Simulation summary

## HfZrO₄ (I4̄m2, no. 119)
r²SCAN results
conventional cell volume (12 atoms): 170.2 Å³
volume per atom: 14.18 Å³

## CuZnGaSe₃ (Cm, no. 8)
LDA results
conventional cell volume (12 atoms): 254.0 Å³

## Ag₄Mn₃V₅S₁₆ (P1, no. 1)
r2SCAN+rVV10 results
conventional cell volume (Z = 1): 518.0 Å³
volume per atom: 18.50 Å³

## InAlO₃ (R3c, no. 161)
LDA results
conventional cell volume (hexagonal axes): 298.6 Å³
number of atoms in the cell: 30

## CuGaBr₄ (P4̄2c, no. 112)
r2SCAN+rVV10 results
conventional cell volume: 334.9 Å³
number of atoms in the cell: 12

## GaB₂N₂P (Imm2, no. 44)
GGA-PBEsol results
conventional cell volume: 170.9 Å³
number of atoms in the cell: 12
volume per atom: 14.25 Å³

## PbIn (R-3m)
GGA-PBE results
conventional cell volume (hexagonal axes, 6 atoms): 179.6 Å³
volume per atom: 29.94 Å³

## CsFeSiO4 (Pna21)
r2SCAN+U results
conventional cell volume (28 atoms): 486.6 Å³
volume per atom: 17.38 Å³